Calculated properties

Crystal & Symmetry & Theory & Result \\
\hline
La7Ru3 & Pnma & r2SCAN & energy above the convex hull 3 meV per atom; cohesion energy 4.94 eV per atom; D(EF) 0.83 per eV per atom; unrenormalized Sommerfeld coefficient γ0 19.4 mJ/(mol K²); ρ_calc 7.11 g/cm3 \\
Ba2Au4Ge3As & P-4m2 & r2SCAN & energy above the convex hull 71 meV per atom; cohesion energy 3.77 eV per atom; D(EF) 0.44 per eV per atom; unrenormalized Sommerfeld coefficient γ0 10.5 mJ/(mol K²); ρ_calc 9.82 g/cm3; formation energy per atom including spin-orbit coupling -0.559 eV per atom \\
FeTiO4 & I-4m2 & r2SCAN+U & energy above the convex hull 131 meV per atom; D(EF) 0.06 per eV per atom; unrenormalized Sommerfeld coefficient γ0 0.84 mJ/(mol K²); ρ_calc 4.14 g/cm3 \\
Y3Pt8Ag & R3m & r2SCAN & energy above the convex hull 2 meV per atom; cohesion energy 6.06 eV per atom; D(EF) 0.53 per eV per atom; unrenormalized Sommerfeld coefficient γ0 14.9 mJ/(mol K²); ρ_calc 14.65 g/cm3; formation energy per atom including spin-orbit coupling -0.989 eV per atom \\
Pd4CuAl3 & P4/mmm & r2SCAN & energy above the convex hull 31 meV per atom; cohesion energy 4.64 eV per atom; D(EF) 0.32 per eV per atom; unrenormalized Sommerfeld coefficient γ0 6.08 mJ/(mol K²); ρ_calc 8.51 g/cm3 \\
ScIrCuSn & F-43m & r2SCAN & energy above the convex hull 110 meV per atom; cohesion energy 5.11 eV per atom; D(EF) 0.48 per eV per atom; unrenormalized Sommerfeld coefficient γ0 4.48 mJ/(mol K²); ρ_calc 10.54 g/cm3; formation energy per atom including spin-orbit coupling -0.523 eV per atom \\
Ce2RhN3 & Immm & r2SCAN & energy above the convex hull 0.0 meV per atom; cohesion energy 5.94 eV per atom; D(EF) 0.47 per eV per atom; unrenormalized Sommerfeld coefficient γ0 6.66 mJ/(mol K²); ρ_calc 8.49 g/cm3 \\
TiV4W3 & P4/mmm & r2SCAN & energy above the convex hull 29 meV per atom; cohesion energy 5.95 eV per atom; D(EF) 1.00 per eV per atom; unrenormalized Sommerfeld coefficient γ0 18.80 mJ/(mol K²); ρ_calc 11.41 g/cm3; formation energy per atom including spin-orbit coupling -0.029 eV per atom \\
Rb3Tl2PaSe6 & C2/m & r2SCAN+rVV10 & energy above the convex hull 51 meV per atom; cohesion energy 3.66 eV per atom; D(EF) 0.26 per eV per atom; unrenormalized Sommerfeld coefficient γ0 7.3 mJ/(mol K²); ρ_calc 5.98 g/cm3; formation energy per atom including spin-orbit coupling -1.126 eV per atom \\
RhSe & Cmcm & r2SCAN+rVV10 & energy above the convex hull 181 meV per atom; cohesion energy 4.52 eV per atom; D(EF) 0.88 per eV per atom; unrenormalized Sommerfeld coefficient γ0 4.16 mJ/(mol K²); ρ_calc 7.12 g/cm3 \\
CaCo3Si7 & R-3c & r2SCAN & energy above the convex hull 95 meV per atom; cohesion energy 4.79 eV per atom; D(EF) 0.24 per eV per atom; unrenormalized Sommerfeld coefficient γ0 6.2 mJ/(mol K²); ρ_calc 4.73 g/cm3 \\
Hf4Cu2O & Fd-3m & r2SCAN & energy above the convex hull 12 meV per atom; cohesion energy 6.08 eV per atom; D(EF) 0.59 per eV per atom; unrenormalized Sommerfeld coefficient γ0 9.66 mJ/(mol K²); ρ_calc 12.79 g/cm3; formation energy per atom including spin-orbit coupling -0.926 eV per atom \\
CaRh2IrGa4 & R-3m & r2SCAN & energy above the convex hull 97 meV per atom; cohesion energy 4.54 eV per atom; D(EF) 0.42 per eV per atom; unrenormalized Sommerfeld coefficient γ0 7.84 mJ/(mol K²); ρ_calc 8.80 g/cm3; formation energy per atom including spin-orbit coupling -0.606 eV per atom \\
Cs4In3PuBr12 & Im-3m & r2SCAN+U & energy above the convex hull 48 meV per atom; D(EF) 0.08 per eV per atom; unrenormalized Sommerfeld coefficient γ0 3.8 mJ/(mol K²); ρ_calc 4.40 g/cm3 \\
YCoSn3 & I4mm & r2SCAN & energy above the convex hull 133 meV per atom; cohesion energy 3.98 eV per atom; D(EF) 0.33 per eV per atom; unrenormalized Sommerfeld coefficient γ0 3.90 mJ/(mol K²); ρ_calc 7.32 g/cm3; formation energy per atom including spin-orbit coupling -0.251 eV per atom \\
Zr2Cu3AuAl2 & P3m1 & r2SCAN & energy above the convex hull 33 meV per atom; cohesion energy 4.66 eV per atom; D(EF) 0.38 per eV per atom; unrenormalized Sommerfeld coefficient γ0 7.28 mJ/(mol K²); ρ_calc 8.05 g/cm3; formation energy per atom including spin-orbit coupling -0.464 eV per atom \\